Calculations on rhombohedral La2GeI2 [R-3m] with r²SCAN+rVV10 yield a minimum La–Ge interatomic distance of 3.08 Å and a minimum La–I interatomic distance of 3.30 Å.

With r²SCAN, we obtain for CaGaO(BO3) [Ccc2] a minimum B–O interatomic distance of 1.36 Å, a minimum Ga–O interatomic distance of 1.81 Å and a minimum Ca–O interatomic distance of 2.31 Å.

Calculations on monoclinic Sr2MgTeO6 [C2/m] with r²SCAN yield a minimum Te–O interatomic distance of 1.92 Å, a minimum Mg–O interatomic distance of 2.06 Å and a minimum Sr–O interatomic distance of 2.57 Å.

With r²SCAN, we obtain for monoclinic Ir3Ge4 [C2/m] a minimum Ir–Ge interatomic distance of 2.38 Å.

Calculations on tetragonal Rh2ZnGa [P4/mmm] with r²SCAN yield a minimum Rh–Ga interatomic distance of 2.57 Å and a minimum Rh–Zn interatomic distance of 2.61 Å.

With r²SCAN, we obtain for Mg2TiIr2 [Cmmm] a minimum Ti–Ir interatomic distance of 2.63 Å and a minimum Mg–Ir interatomic distance of 2.73 Å.

Calculations on trigonal KNaNpBr6 [P-31c] with r²SCAN+U yield a minimum Np–Br interatomic distance of 2.78 Å, a minimum Na–Br interatomic distance of 2.96 Å and a minimum K–Br interatomic distance of 3.30 Å.

Calculations on C10H13ClN2O4 [P21] with r²SCAN+rVV10 yield a minimum H–N interatomic distance of 1.03 Å, a minimum C–H interatomic distance of 1.08 Å, a minimum C–O interatomic distance of 1.21 Å, a minimum O–N interatomic distance of 1.23 Å, a minimum C–C interatomic distance of 1.38 Å and a minimum H–Cl interatomic distance of 2.18 Å.

Calculations on monoclinic NaPbCd2Cl8 [P2/m] with r²SCAN+rVV10 yield a minimum Cd–Cl interatomic distance of 2.58 Å, a minimum Pb–Cl interatomic distance of 2.69 Å and a minimum Na–Cl interatomic distance of 2.72 Å.

Calculations on tetragonal La2YMg5 [I4/mmm] with r²SCAN yield a minimum Mg–Mg interatomic distance of 3.19 Å, a minimum Y–Mg interatomic distance of 3.19 Å and a minimum La–Mg interatomic distance of 3.35 Å.

With r²SCAN+rVV10, we obtain for monoclinic C10H12O3 [P21] a minimum H–O interatomic distance of 0.98 Å, a minimum C–H interatomic distance of 1.08 Å, a minimum C–O interatomic distance of 1.22 Å and a minimum C–C interatomic distance of 1.39 Å.

With r²SCAN+U, we obtain for rhombohedral Li3Cu3MnO8 [R-3m] a minimum Mn–O interatomic distance of 1.89 Å, a minimum Cu–O interatomic distance of 1.98 Å and a minimum Li–O interatomic distance of 2.11 Å.

With r²SCAN+U, we obtain for monoclinic RaCoF4 [P21] a minimum Co–F interatomic distance of 1.98 Å and a minimum Ra–F interatomic distance of 2.71 Å.

Calculations on hexagonal Sc3CoAl3Sn2 [P-62m] with r²SCAN yield a minimum Co–Al interatomic distance of 2.55 Å, a minimum Sc–Co interatomic distance of 2.63 Å and a minimum Al–Sn interatomic distance of 2.80 Å.

Calculations on triclinic C4H8Cl3MoO2 [P-1] with r²SCAN+rVV10 yield a minimum H–C interatomic distance of 1.09 Å, a minimum C–O interatomic distance of 1.48 Å, a minimum Mo–O interatomic distance of 1.66 Å and a minimum Mo–Cl interatomic distance of 2.31 Å.

With r²SCAN+rVV10, we obtain for hexagonal PbS [P63mc] a minimum Pb–S interatomic distance of 2.85 Å.

Calculations on tetragonal ZrAl [P4/mmm] with r²SCAN yield a minimum Zr–Al interatomic distance of 2.99 Å.

Calculations on wadeite-type K2TiSi3O9 with r²SCAN yield a minimum Si–O interatomic distance of 1.60 Å, a minimum Ti–O interatomic distance of 1.95 Å and a minimum K–O interatomic distance of 2.78 Å.

Calculations on Sr2Sn [Fm-3m] with r²SCAN yield a minimum Sr–Sn interatomic distance of 3.47 Å.

With r²SCAN, we obtain for Hf2In2C [R-3m] a minimum Hf–C interatomic distance of 2.27 Å and a minimum In–In interatomic distance of 2.80 Å.

Calculations on monoclinic Tl8Po3 [C2/m] with r²SCAN+rVV10 yield a minimum Tl–Po interatomic distance of 3.44 Å and a minimum Tl–Tl interatomic distance of 3.44 Å.

With r²SCAN, we obtain for trigonal Zn2PdF6 [P-31m] a minimum Zn–F interatomic distance of 2.02 Å and a minimum Pd–F interatomic distance of 2.20 Å.

Calculations on cubic LaMgCuAu [F-43m] with r²SCAN yield a minimum La–Au interatomic distance of 3.05 Å, a minimum La–Cu interatomic distance of 3.05 Å and a minimum Mg–Cu interatomic distance of 3.05 Å.

With r²SCAN, we obtain for Rb3La2YO6 [C2/m] a minimum Y–O interatomic distance of 2.33 Å, a minimum La–O interatomic distance of 2.46 Å and a minimum Rb–O interatomic distance of 2.92 Å.